Sr$_{2}$ZnTe$_{2}$F$_{2}$ (space group P$\bar{4}$m2), free carriers (electrons) by HSE06 + spin-orbit coupling → Seebeck coefficient at 600 K (doping 1e+18 per cm³) -430 μV/K, Seebeck coefficient at 600 K (doping 1e+19 per cm³) -241 μV/K, Seebeck coefficient at 600 K (doping 1e+20 per cm³) -116 μV/K, Seebeck coefficient at 600 K (doping 1e+21 per cm³) -108 μV/K
Tl4(TeO3)3 (space group P31) by DFT (r2SCAN) → density 6.97 g/cm³, energy above competing phases 53 meV/atom, cohesive energy 3.51 eV/atom
Au$_{3}$NbTe$_{4}$ (space group P$\bar{4}$3m), Vac$_{\mathrm{Nb}}$ by hybrid DFT (HSE06) (remark: further charges may be stable) → transition level above valence band (+1/0) 0.21 eV, transition level below conduction band (+1/0) 1.36 eV, transition level above valence band (0/-3) 0.78 eV, transition level below conduction band (0/-3) 0.80 eV, transition level above valence band (-3/-5) 1.10 eV, transition level below conduction band (-3/-5) 0.48 eV
Ti2TaNbO8 (space group Immm) by hybrid DFT (HSE06) → density of states within about 0.4 eV of the Fermi level 0.120 states/eV per atom, spin polarisation near the Fermi level 99.67 %, largest spin moment on one atom 0.546 μB
Pd$_{5}$AuP (space group P4/mmm) by DFT (r2SCAN) → shear modulus 50.0 GPa, Young's modulus 137 GPa, Poisson ratio 0.37, density 11.8 g/cm³, hydrostatic bulk modulus 176 GPa, universal anisotropy index 0.76
Ca$_{3}$IrAl$_{3}$Ge$_{2}$ (space group P$\bar{6}$2m) by DFT (r2SCAN) → interband ε2 (0.5 eV) 8.6, interband ε2 (0.75 eV) 13, interband ε2 (1 eV) 15, interband ε2 (1.25 eV) 16, interband ε2 (1.5 eV) 16, interband ε2 (2 eV) 16
PdPt14Ge (space group Cmmm) by DFT (r2SCAN) → states at the Fermi level 1.01 per eV per atom
VSn2 on InGaP2(110) by DFT (r2SCAN) → interface energy 0.82 J/m²
C$_{38}$H$_{22}$ (space group P2$_{1}$/c), 0.5 GPa by DFT (LDA) → theoretical smallest direct gap 1.340 eV
LaRh$_{4}$Bi$_{12}$ (space group Im$\bar{3}$) by r2SCAN+rVV10 → field gradient Vzz (La) 0.00 ×10²¹ V/m², field gradient Vzz (Bi) -28.6 ×10²¹ V/m², field gradient's asymmetry (Bi) 0.35, quadrupole coupling size (Bi) 292 MHz, highest NQR line (Bi) 48.2 MHz
La2H4Po (space group R-3m) by DFT (r2SCAN) → energy above hull 2 meV/atom, cohesive energy 3.71 eV/atom, density 6.74 g/cm³, formation energy with spin-orbit coupling -0.916 eV/atom
Sc$_{4}$Ni$_{2}$Ir (space group R$\bar{3}$m) by DFT (r2SCAN) → states at the Fermi level 0.42 per eV per atom
Pb$_{2}$PtPuO$_{6}$ (space group C2/m) by r2SCAN+U → mean Bader basin volume (Pb) 20.9 Å³, mean Bader basin volume (Pt) 19.3 Å³, mean Bader basin volume (Pu) 15.5 Å³, mean Bader basin volume (O) 13.1 Å³
tetragonal ScHf2AgN (space group P4/mmm) by DFT (r2SCAN) → mean interband ε2 from 800 to 2500 nm 15
film of cubic GeTe(110) on orthorhombic ZrO$_{2}$(110) by r2SCAN+rVV10 → work of separation 0.780 J/m², shortest distance across 1.88 Å, interface dipole 1.18 eV
BaCo$_{6}$As$_{4}$ (space group I4/mmm) by DFT (r2SCAN) → nearest neighbours (Co–As) 2.29 Å, nearest neighbours (Ba–As) 3.34 Å
P213 RuSi(110) on Fd-3m C(111) by r2SCAN+rVV10 → shortest distance across 1.84 Å
Co$_{3}$AlSi$_{5}$ (space group Imm2) by DFT (r2SCAN) → mean energy of a set of vacancies 1.36 eV
cubic NiMnSb(100)/cubic CdTe(100) Schottky contact by r2SCAN+rVV10 with HSE06 band edges (remark: this method failed a lab check: a barrier's change between two metals on one substrate) → electron barrier 0.747 eV, hole barrier 0.544 eV
ZrWNb2 (space group Fm-3m), on the lattice of ZrWMo2 by DFT (PBEsol) → phonon-limited resistivity at 300 K 16.4 μΩ cm
MgTaCoRu (space group F$\bar{4}$3m) by DFT (r2SCAN) → log moment slope with log volume 8.86, hydrostatic bulk modulus 177 GPa
Ir2MoAl (space group P4/mmm) by DFT (r2SCAN) → plasma frequency 5.79 eV, rms Fermi velocity 8.88 ×10⁵ m/s, resistivity times mean free path 13.3 ×10⁻¹⁶ Ω m², lowest plasma frequency 5.63 eV, highest plasma frequency 5.87 eV, resistivity times mean free path along best axis 12.8 ×10⁻¹⁶ Ω m²
Nb$_{3}$Mo$_{4}$ (space group R3m), neutral Vac$_{\mathrm{Mo}}$ (next to 7 Mo and 7 Nb), 28-atom simulation cell by DFT (r2SCAN) → density of states within about 0.4 eV of the Fermi level 0.756 states/eV per atom
BaTe (space group Pm-3m), (100) surface, ending in half a plane of Te over Ba, from the bulk band edges by r2SCAN+rVV10 → surface ionization energy 5.78 eV; vs lab value: BaTe (cubic, Fm-3m): surface ionisation energy 4.8 eV (298 K, photoelectric threshold)
Zn$_{5}$S$_{4}$Se (space group I$\bar{4}$) by DFT (PBEsol) → lowest optical phonon at the zone centre (negative if imaginary) 87.97 cm⁻¹, mean electronic relative permittivity 6.348, mean lattice thermal conductivity at 300 K 23.50 W/(m K), lattice thermal conductivity across the c axis at 300 K 24.12 W/(m K), lattice thermal conductivity along the c axis at 300 K 22.26 W/(m K), mean lattice thermal conductivity at 300 K with a single isotope of each element 25.35 W/(m K)
HgTaO$_{3}$ (space group P4$_{1}$2$_{1}$2), temperature: 300 by Boltzmann equation in r2SCAN → mean lattice thermal conductivity in r2SCAN at 300 K 1.79 W/(m K), lattice thermal conductivity in its worst direction at 300 K by the Boltzmann equation in r2SCAN 1.62 W/(m K), ratio of the best direction's lattice thermal conductivity to the worst's at 300 K by the Boltzmann equation in r2SCAN 1.33, mean width of the phonons, as a share of their frequency, in r2SCAN at 300 K 2.9 %, share of the lattice thermal conductivity that is tunnelling between modes at 300 K by the Boltzmann equation in r2SCAN 33.12 %
CsTl$_{2}$InCl$_{6}$ (space group R3) by DFT (LDA) → mean electron mass 2.08 m_e
BaCu$_{3}$O$_{4}$ (space group Cmmm), (001) surface plane by DFT (r2SCAN) → adsorption energy of H by r2SCAN -0.44 eV, adsorption energy of CO by r2SCAN -0.56 eV, adsorption energy of H less that of CO by r2SCAN 0.12 eV
wurtzite GaN (space group P63mc), Al on Ga's site next to As on N's site by DFT (r2SCAN) → lowest energy found relative to the nearest pair (charge 0, 3.23 Å apart) -0.20 eV, lowest energy found relative to the nearest pair (charge 0, 3.73 Å apart) -0.23 eV, lowest energy found relative to the nearest pair (charge 0, 3.74 Å apart) -0.25 eV, lowest energy found relative to the nearest pair (charge 0, 4.54 Å apart) -0.28 eV
NaV$_{3}$(PO$_{4}$)$_{3}$ (space group Ima2) by DFT (r2SCAN) → nearest neighbours (P–O) 1.51 Å, nearest neighbours (V–O) 2.00 Å, nearest neighbours (Na–O) 2.55 Å
Sr$_{2}$La$_{2}$Cr$_{3}$MoO$_{12}$ (space group C2/m) by DFT (r2SCAN) → Curie Weiss temperature -354 K
NbVIr$_{2}$Sn$_{2}$ (space group Pm) by DFT (r2SCAN) → electrons per atom (filled shells, Sn 5s) 1.4, band centre from the valence band top (filled shells, Sn 5s) -7.82 eV, electrons per atom (filled shells, Sn 5p) 2.9, band centre from the valence band top (filled shells, Sn 5p) -3.00 eV